Simulation summary

* Pb3Zn2Te5 (I-4m2), lattice parameters set to Hg3Zn2Te5 values: GGA-PBEsol (remark: without LO-TO splitting) highest zone-center phonon frequency 230 cm-1